First-principles data

Task: estimate the r2SCAN meta-GGA result for K₂CaZr₃O₈ (R3m, rhombohedral).
Answer: cell volume (hexagonal axes) 724.1 Å³ and number of formula units Z 3

Q: What does r2SCAN meta-GGA give for AuCu₂Mg (F222, orthorhombic)?
A: The cell volume V (Z = 4) is 230.1 Å³.

Task: estimate the r2SCAN meta-GGA result for AuInO₂ (Cmcm, orthorhombic).
Answer: volume of the conventional unit cell 2363 Å³ and number of formula units Z 40

Q: What does LDA+U give for Ag2TiF6 (P-31m) (remark: doubtful: it relaxed to a cell whose proportions differ from the given one's by over 8%)?
A: The unit cell volume is 120.4 Å³, the number of atoms in the cell is 9 and the volume per atom is 13.38 Å³.

Task: estimate the r2SCAN+rVV10 result for Ge2MoO7 (P21).
Answer: unit cell volume 405.6 Å³ and number of atoms in the cell 40

Q: What does SevenNet-l3i5 (machine-learned potential) give for CoPt₂Ni (P4/mmm, tetragonal)?
A: The conventional cell volume (Z = 1) is 53.03 Å³ and the volume per atom is 13.26 Å³.

Q: What does r2SCAN meta-GGA give for ScPd6Sn (Fm-3m)?
A: The volume of the unit cell is 506.9 Å³, the number of formula units Z is 4 and the volume per atom is 15.84 Å³.

Q: What does r2SCAN meta-GGA give for TaRu₁₆Si₁₅ (Fm3̄m, cubic)?
A: The unit-cell volume is 1615 Å³ and the number of formula units Z is 4.

Task: estimate the r2SCAN+U+rVV10 result for FeHfBr₆ (C2/c, monoclinic).
Answer: cell volume V (Z = 4) 932.8 Å³

Q: What does DFT (PBEsol) give for BeAg2SnTe3S (P1)?
A: The volume of the unit cell is 215.2 Å³, the number of atoms in the cell is 8 and the volume per atom is 26.90 Å³.

Task: estimate the r2SCAN meta-GGA result for BaIr₂Ni (R3̄m, rhombohedral).
Answer: cell volume V (hexagonal axes, 12 atoms) 275.6 Å³ and volume per atom 22.96 Å³

Task: estimate the DFT (PBEsol) result for Hf2ZrC3 (P-3m1).
Answer: volume of the unit cell 74.31 Å³ and number of formula units Z 1

Task: estimate the r2SCAN+U result for Sr₄CoO₆ (R3̄c, rhombohedral).
Answer: unit cell volume (hexagonal axes, 66 atoms) 941.8 Å³

Q: What does SevenNet-0 (machine-learned potential) give for Y3IrAu2In3 (P-62m)?
A: The unit cell volume (Z = 1) is 206.8 Å³.

Task: estimate the r2SCAN meta-GGA result for Al₂TiO₅ (Pnnm, orthorhombic).
Answer: unit cell volume (32 atoms) 374.0 Å³

Task: estimate the HSE06 hybrid DFT result for Mg₄P₂Te (R3̄m, rhombohedral).
Answer: unit-cell volume (hexagonal axes, 21 atoms) 446.0 Å³

Task: estimate the rev-vdW-DF2 result for Cs₂S (P4₂/mnm, tetragonal).
Answer: conventional cell volume 320.4 Å³, number of formula units Z 2 and volume per atom 53.40 Å³

Q: What does r2SCAN meta-GGA give for MgTa2N4 (Pnma)?
A: The unit cell volume (Z = 4) is 312.8 Å³.

Task: estimate the SevenNet-0 (machine-learned potential) result for IrHgS₄ (P2/m, monoclinic).
Answer: cell volume (6 atoms) 120.8 Å³ and volume per atom 20.13 Å³

Q: What does r2SCAN meta-GGA give for TiTaAlC (P-3m1)?
A: The unit-cell volume is 112.6 Å³ and the number of atoms in the cell is 8.

Task: estimate the r2SCAN meta-GGA result for Y₄SnSiS₂ (I4̄m2, tetragonal).
Answer: unit-cell volume 394.5 Å³ and number of atoms in the cell 16

Q: What does PET-OMAD-S (machine-learned potential) give for PbTa2O6 (Pnma)?
A: The cell volume is 479.7 Å³ and the number of formula units Z is 4.

Q: What does rSCAN give for CuAu-ordered GaAlN2 (P-4m2)?
A: The unit cell volume is 44.17 Å³, the number of formula units Z is 1 and the volume per atom is 11.04 Å³.

Q: What does r2SCAN meta-GGA give for Sr2NiTeO6 (P-1)?
A: The conventional cell volume is 123.6 Å³ and the number of formula units Z is 1.

Task: estimate the r2SCAN meta-GGA result for Sr₄CoN₃ (P2₁/c, monoclinic).
Answer: volume of the unit cell (Z = 8) 1328 Å³

Q: What does r2SCAN+D3(BJ) give for Nb5Ga (P2/m)?
A: The conventional cell volume (Z = 1) is 103.1 Å³.

Q: What does r2SCAN meta-GGA give for Tl₂SnS₃ (P1̄, triclinic)?
A: The cell volume V is 332.0 Å³ and the number of formula units Z is 2.

Q: What does LAK give for Sc₂RuAu (Fm3̄m, cubic)?
A: The unit cell volume (16 atoms) is 295.5 Å³.

Task: estimate the DFT (PBE) result for Sc₈YInN₁₀ (P1̄, triclinic).
Answer: conventional cell volume (20 atoms) 240.4 Å³

Task: estimate the r2SCAN+rVV10 result for Sc25Pt4Au21Sn21Sb4 (R3m).
Answer: unit cell volume (hexagonal axes) 4972 Å³ and number of atoms in the cell 225

Task: estimate the r2SCAN meta-GGA result for K₃P (Fm3̄m, cubic).
Answer: unit cell volume (16 atoms) 492.8 Å³

Task: estimate the r2SCAN meta-GGA result for Ba3SiSe4O (R3m).
Answer: unit-cell volume (hexagonal axes) 833.1 Å³ and number of formula units Z 3